Simulation summary

Crystal; Space group; Case; Functional; Result
CaIn; Cmmm; -; r²SCAN; "Vzz at the Ca nucleus 0.28 ×10²¹ V/m²; EFG asymmetry (Ca) 0.15; magnitude of the Ca quadrupole coupling constant 0.276 MHz; frequency of the uppermost Ca NQR line 0.059 MHz; Vzz at the In nucleus 4.58 ×10²¹ V/m²; EFG asymmetry (In) 0.47"
Li4Sn2Se3STe2; P1; -; HSE; "computed lowest direct band-gap energy E_dir 2.699 eV; hole effective mass (harmonic mean over directions) 0.593 m₀"
ScPt2Sn; Cmcm; constrained to the ScPt2Ge lattice; r²SCAN; "nearest-neighbor distance averaged over all atoms 2.630 Å; mean Sn-site bond distance (CN = 9) 2.697 Å"
HfNbCAl; P6_3mc; -; PBEsol+DMFT; computed band gap 0.0 eV